DFT results

Task: estimate the r2SCAN result for rhombohedral Ag3Sc3HfSe8 in R-3m.
Answer: m* of holes parallel to the (001) plane 0.30 m_0 and hole effective mass along c 0.90 m_0

Q: What does r2SCAN+U give for monoclinic La2NiIrO6 in P21/c?
A: The hole eff. mass (b direction) is 2.6 m_0, the effective hole mass along a direction 3° from the a axis is 4.0 m_0 and the hole effective mass at 3° from the c* axis is 12 m_0.

Q: What does r2SCAN give for trigonal LaMgAuP2 in P3m1?
A: The m* of holes parallel to the (001) plane is 0.31 m_0 and the hole effective mass along c is 0.70 m_0.

Q: What does r2SCAN give for monoclinic BaBi2Ga2O7 in C2?
A: The hole eff. mass (3° from bc-plane normal) is 3.0 m_0, the valence-band hole effective mass at an angle of 3° to c is 5.7 m_0 and the hole eff. mass (b direction) is 8.6 m_0.

Q: What does r2SCAN give for monoclinic Sc2O2(SeO3) in P21/c?
A: The hole eff. mass (b direction) is 4.1 m_0, the hole effective mass along c is 7.5 m_0 and the effective mass of holes normal to the (100) plane is 11 m_0.

Task: estimate the r2SCAN result for monoclinic AgZnAsS3 in Cc.
Answer: hole effective mass along c 0.72 m_0, hole eff. mass (b direction) 2.2 m_0 and effective mass of holes normal to the (100) plane 2.2 m_0

Q: What does r2SCAN+U give for trigonal SrFeRhO6 in P312?
A: The m* of holes parallel to the (001) plane is 9.6 m_0 and the hole effective mass along c is 29 m_0.

Q: What does r2SCAN+U give for monoclinic Ca2CoScO6 in P21/c?
A: The hole effective mass at 5° from the c* axis is 5.8 m_0, the effective hole mass along a direction 5° from the a axis is 10 m_0 and the hole eff. mass (b direction) is 12 m_0.

Task: estimate the r2SCAN+rVV10 result for orthorhombic Sr2ZnBiAs in Cmc21.
Answer: mh* along a 0.076 m_0, hole eff. mass (b direction) 0.55 m_0 and hole effective mass along c 0.60 m_0

Q: What does r2SCAN+rVV10 give for KBa4As3O in I4/mcm?
A: The m* of holes parallel to the (001) plane is 0.97 m_0 and the hole effective mass along c is 2.0 m_0.

Q: What does r2SCAN+U give for orthorhombic Pr2NiO4 in Cmce?
A: The mh* along a is 0.57 m_0 and the hole effective mass along c is 0.91 m_0.

Q: What does r2SCAN give for Na3Pa2NbN6 in C2/m?
A: The mh* along a is 0.91 m_0, the hole eff. mass (b direction) is 1.3 m_0 and the effective mass of holes along c* is 5.3 m_0.

Task: estimate the r2SCAN+U+rVV10 result for RbVBr3 in P63/mmc.
Answer: m* of holes parallel to the (001) plane 7.9 m_0 and hole effective mass along c 4.9 m_0

Task: estimate the r2SCAN+rVV10 result for monoclinic TeSO4 in C2/c.
Answer: hole effective mass at 4° from the c* axis 1.5 m_0, hole eff. mass (b direction) 2.9 m_0 and effective hole mass along a direction 4° from the a axis 6.8 m_0

Q: What does r2SCAN give for tetragonal RaLaCuO2(BO3) in P4bm?
A: The m* of holes parallel to the (001) plane is 0.41 m_0.

Task: estimate the r2SCAN result for Rb2NaRhH6 in P-3m1.
Answer: m* of holes parallel to the (001) plane 30 m_0

Task: estimate the r2SCAN+U result for monoclinic BaMoO3 in Cm.
Answer: hole effective mass at 13° from the c* axis 0.68 m_0 and hole eff. mass (b direction) 5.1 m_0

Task: estimate the r2SCAN+U result for V2OF5 in P1.
Answer: hole mass along an axis tilted 8° from [1−10] 6.1 m_0 and hole mass along an axis tilted 8° from [01−1] 29 m_0

Q: What does r2SCAN give for orthorhombic sodium aurate in Cmcm?
A: The hole effective mass along c is 1.3 m_0, the mh* along a is 3.0 m_0 and the hole eff. mass (b direction) is 4.5 m_0.

Task: estimate the r2SCAN+rVV10 result for monoclinic C14H10IN in Cc.
Answer: hole eff. mass (2° from bc-plane normal) 3.0 m_0 and valence-band hole effective mass at an angle of 2° to c 18 m_0

Q: What does r2SCAN+U give for triclinic SrV13O18 in P1?
A: The valence-band hole effective mass at an angle of 23° to c is 6.2 m_0 and the effective mass of holes at 2° to the b-axis is 32 m_0.

Task: estimate the r2SCAN result for orthorhombic SrGeOS2 in P212121.
Answer: mh* along a 1.6 m_0, hole effective mass along c 4.4 m_0 and hole eff. mass (b direction) 5.5 m_0

Q: What does r2SCAN+rVV10 give for K3AuI2 in Immm?
A: The mh* along a is 2.9 m_0 and the hole eff. mass (b direction) is 19 m_0.

Q: What does r2SCAN+rVV10 give for monoclinic manganese thiophosphate in C2/m?
A: The hole effective mass at 26° from the c* axis is 1.4 m_0, the hole eff. mass (b direction) is 1.9 m_0 and the effective hole mass along a direction 26° from the a axis is 8.5 m_0.

Task: estimate the r2SCAN+rVV10 result for tetragonal copper aluminium diselenide in P42/m.
Answer: m* of holes parallel to the (001) plane 1.5 m_0 and hole effective mass along c 0.63 m_0

Task: estimate the r2SCAN result for tetragonal gadolinium orthothiophosphate in I41/acd.
Answer: m* of holes parallel to the (001) plane 2.7 m_0 and hole effective mass along c 1.5 m_0

Q: What does r2SCAN give for orthorhombic dimercury(I) monofluorophosphate in Ibam?
A: The hole eff. mass (b direction) is 0.37 m_0, the hole effective mass along c is 0.73 m_0 and the mh* along a is 1.2 m_0.

Q: What does r2SCAN give for orthorhombic CaMg2Se3 in Immm?
A: The hole eff. mass (b direction) is 0.52 m_0, the mh* along a is 0.98 m_0 and the hole effective mass along c is 1.0 m_0.

Q: What does r2SCAN give for Ca3CrN4 in Pmn21?
A: The mh* along a is 2.8 m_0, the hole effective mass along c is 3.3 m_0 and the hole eff. mass (b direction) is 4.7 m_0.

Q: What does r2SCAN+rVV10 give for AsO2 in Pc?
A: The hole eff. mass (b direction) is 1.3 m_0, the mh* along a is 1.6 m_0 and the effective mass of holes along c* is 8.5 m_0.

Q: What does r2SCAN+rVV10 give for orthorhombic KBBr4 in Pmn21?
A: The hole eff. mass (b direction) is 1.5 m_0, the mh* along a is 2.8 m_0 and the hole effective mass along c is 14 m_0.

Q: What does r2SCAN+U give for monoclinic NaVH3BP2O10 in C2/c?
A: The effective hole mass along a direction 7° from the a axis is 43 m_0.